First-principles data

LaCu4Ga (F-43m), Au substituting for Cu, 1 in 16 by AM05 => theoretical ε(lowest unoccupied) − ε(highest occupied) 0.000 eV
Ba₂GeNAs (#11), neutral As monovacancy (V(As)), simulation box of 40 atoms by DFT-PBEsol => theoretical ε(lowest unoccupied) − ε(highest occupied) 0.000 eV
lithium calcium antimonide (LiCaSb) (#62), Cd-on-Li substitution (Cd(Li)), 1 of 8 replaced by vdW-DF => theoretical ε(lowest unoccupied) − ε(highest occupied) 0.000 eV
In3PAsSb (P-4m2), neutral In interstitial, 24-atom cell by DFT-HSE06 => theoretical ε(lowest unoccupied) − ε(highest occupied) 0.000 eV
stannite Cu₂HgSnSe₄, Nb-on-Sn substitution (Nb(Sn)), 1 of 4 replaced by DFT (LDA) => theoretical ε(lowest unoccupied) − ε(highest occupied) 0.000 eV
pyrite-type PbO₂ (#205), Cu-on-Pb substitution (Cu(Pb)), 1 of 8 replaced by DFT-HSE06 => theoretical ε(lowest unoccupied) − ε(highest occupied) 0.000 eV, net spin magnetization integrated over the cell 1 Bohr magnetons, maximum site-projected spin moment 0.884 Bohr magnetons
In₆NPAs₄ (#5), neutral As monovacancy (V(As)) (site 2 of 4), simulation box of 36 atoms by DFT-PBEsol => theoretical ε(lowest unoccupied) − ε(highest occupied) 0.000 eV
Hf4SSeTe6 (Pm), In substituting for Hf (site 2 of 4), 12.5% In by DFT (LDA) => theoretical ε(lowest unoccupied) − ε(highest occupied) 0.000 eV